Computed values

C3Sn3Si2 (No. 8)
functional: r2SCAN
unit cell volume: 268.3 Å³
number of formula units Z: 2
volume per atom: 16.77 Å³

NaSeO2F (No. 11)
functional: HSE06
unit cell volume (Z = 2): 155.2 Å³
volume per atom: 15.52 Å³

Rb3AuBr2 (Immm)
functional: r2SCAN
volume of the unit cell: 501.5 Å³
number of formula units Z: 2
volume per atom: 41.79 Å³

beta-SiC
functional: B3LYP
unit cell volume: 83.76 Å³
number of formula units Z: 4

ScHfAu4 (No. 123)
functional: HSE06
unit cell volume: 110.0 Å³
number of formula units Z: 1

Sc3Se (No. 62)
functional: r2SCAN
unit cell volume: 349.3 Å³
number of formula units Z: 4
volume per atom: 21.83 Å³

Mn2Sb2O5 (No. 164)
functional: rev-vdW-DF2
volume of the unit cell (9 atoms): 122.9 Å³

Rb2Tl3AgO2S (No. 25)
functional: MS0
conventional cell volume: 269.6 Å³
number of atoms in the cell: 9